{"formula": "Al2 C1 N1 Zr4", "sg": "P-3m1", "xc": "DFT (r2SCAN)", "L* (CIELAB colour)": 75, "CIELAB red-green coordinate a*": 0.00, "colour coordinate b*": -2, "C*": 2}
{"formula": "Cd1 Pb3 Te4", "sg": "R-3m", "xc": "r2SCAN+rVV10", "remark": "without LO-TO splitting", "highest phonon wavenumber at q = 0 (without LO–TO splitting) [cm⁻¹]": 123}
{"formula": "Bi1 Br8 Cs1 Pb2", "sg": "P2/m", "xc": "hybrid DFT (HSE06)", "calculated minimum direct energy gap [eV]": 3.15, "calculated electronic band gap E_g with SOC included [eV]": 2.07, "calculated SOC-corrected minimum direct gap [eV]": 2.32}
{"formula": "H4GeNBr3", "sg": "R3", "case": "on the lattice of H4GeNCl3", "xc": "HSE06+D3", "remark": "doubtful: two programs disagree under rev-vdW-DF2", "calculated E_g (direct) [eV]": 2.248}
{"formula": "CdZnTe2(110)/NiAs interface", "xc": "DFT (r2SCAN)", "interfacial energy [J m⁻²]": 0.853}
{"formula": "Al5 Rh3", "sg": "Cmmm", "xc": "DFT (r2SCAN)", "formation energy per atom [eV atom⁻¹]": -0.84}
{"formula": "holmium digallide", "sg": "Imma", "xc": "hybrid DFT (HSE06)", "density [g cm⁻³]": 8.45, "energy relative to competing phases [meV/atom]": 27}
{"formula": "O2 Sc2 Se1", "sg": "Fddd", "xc": "DFT (r2SCAN)", "electric field gradient (EFG) V_zz at scandium nuclei [×10²¹ V/m²]": 6.31, "EFG asymmetry parameter η at the Sc site": 0.73, "magnitude of C_Q(Sc) [MHz]": 33.6, "highest ν_NQR(Sc) [MHz]": 6.78, "electric field gradient (EFG) V_zz at oxygen nuclei [×10²¹ V/m²]": 1.44, "EFG asymmetry parameter η at the O site": 0.34}